Simulation summary

We ran DFT-PBE on PdPtTe₂ in P3̄m1 and found that its cell volume V is 88.82 Å³ and its number of formula units Z is 1.

When Zr₆NiGa₂ in P6̄2m is calculated with optB88-vdW, the conventional cell volume (9 atoms) is 178.6 Å³.

We ran PET-OMat-S+D3(BJ) (machine-learned potential) on In3GaN4 in I-42m and found that its cell volume is 233.3 Å³ and its number of atoms in the cell is 16.

When Sn₂SiGeO₈ in Imm2 is calculated with DFT-PBEsol, the cell volume V is 250.1 Å³ and the number of formula units Z is 2.

We ran r²SCAN+U on Co₄Mn₅O₁₀ in Cc and found that its volume of the unit cell is 902.9 Å³ and its number of formula units Z is 4.

We ran rigid-ion Morse (force field) on BaZn₂O₃ in Immm (remark: doubtful: it relaxed to a cell whose proportions differ from the given one's by over 8%) and found that its cell volume V (12 atoms) is 154.6 Å³ and its volume per atom is 12.88 Å³.

When MoSSe in Pm is calculated with r²SCAN+D3(BJ), the unit cell volume is 230.1 Å³ and the number of formula units Z is 4.

When PtAl₃ in Pm3̄n is calculated with DFT-PBE, the volume of the conventional unit cell is 123.8 Å³ and the number of atoms in the cell is 8.

We ran MACE-MPA-0 (machine-learned potential) on ZrTi4N5 in I4/m and found that its conventional cell volume is 203.7 Å³, its number of formula units Z is 2 and its volume per atom is 10.19 Å³.

We ran DFT-PBEsol on Cd₃Be₅Te₈ in R3m and found that its cell volume V (hexagonal axes, 48 atoms) is 1265 Å³.

We ran SevenNet-l3i5 (machine-learned potential) on In₄AsPSb₂ in Cm and found that its volume of the unit cell is 513.2 Å³, its number of formula units Z is 2 and its volume per atom is 32.07 Å³.

When Mn₃Cr₅Fe₃Si₅ in R3m is calculated with PET-OMat-S (machine-learned potential), the cell volume V (hexagonal axes) is 549.2 Å³ and the number of atoms in the cell is 48.